FePd<sub>3</sub>Ni<sub>4</sub> (space group I4/mmm) by DFT-r2SCAN (remark: another spin order may be lower) -> magnetic moment 7.31 μB/formula unit